orthorhombic Tb2GeSiH2 (Amm2, no. 38) | DFT (PBEsol) | mass density: 7.89 g cm⁻³ | Fermi-level density of states: 0.15 per eV per atom
tetragonal ScPt2Au (P4/mmm, no. 123) | r2SCAN meta-GGA | mass density: 16.03 g cm⁻³ | mean nearest-neighbour (NN) spacing: 2.832 angstrom | lattice parameter along the a axis: 4.086 angstrom | cell parameter along the c axis: 3.921 angstrom | average distance from the Au site to its 12 nearest neighbors: 2.851 angstrom